HgFr2O2 [I4/mmm] by r2SCAN => magnetic moment 0.0 μ_B/atom
TaPt3/ZnO(000-1) Schottky contact by r2SCAN => energy per unit interface area 1.52 J/m^2